NbPS (Immm)
functional: GGA-PBEsol
lowest optical phonon at the zone centre (negative if imaginary): 98.74 cm⁻¹

strontium dialuminate (C2/c, monoclinic), +2% biaxial strain in the (001) plane
functional: r²SCAN
lowest optical phonon at the zone centre (negative if imaginary): 98.47 cm⁻¹
mean electronic relative permittivity: 2.646
long-wavelength refractive index (mean over directions): 1.627
experiment: unstrained SrAl4O7 (C2/c): refractive index = 1.623 (at 589 nm, middle principal value)

HfZrSn (P4/nmm)
functional: MACE-MPA-0 (machine-learned potential)
lowest optical phonon at the zone centre (negative if imaginary): 62.21 cm⁻¹

zinc(II) selenide (R3m, rhombohedral), -2% biaxial strain in the (0001) plane
functional: HSE
lowest optical phonon at the zone centre (negative if imaginary): 43.66 cm⁻¹

Ba4SeTe3 (Cmmm, orthorhombic), +1.6% biaxial strain in the (001) plane, other dimensions held
functional: GGA-PBEsol
lowest optical phonon at the zone centre (negative if imaginary): 43.25 cm⁻¹
mean electronic relative permittivity: 5.973
long-wavelength refractive index (mean over directions): 2.444

Pt9AuSn2 (P4/mmm, tetragonal)
functional: GGA-PBEsol
lowest optical phonon at the zone centre (negative if imaginary): 45.79 cm⁻¹

Li2CdI4 (P-42m, tetragonal), +2.4% biaxial strain in the (001) plane
functional: r2SCAN+D3(BJ)-ATM
lowest optical phonon at the zone centre (negative if imaginary): 40.09 cm⁻¹
mean electronic relative permittivity: 3.510
long-wavelength refractive index (mean over directions): 1.873
birefringence (extraordinary less ordinary index): -0.009

K2HOCl (P21/m, monoclinic), +2% uniaxial strain along [001], other dimensions held
functional: GGA-PBEsol
lowest optical phonon at the zone centre (negative if imaginary): 56.13 cm⁻¹
mean electronic relative permittivity: 2.410
long-wavelength refractive index (mean over directions): 1.553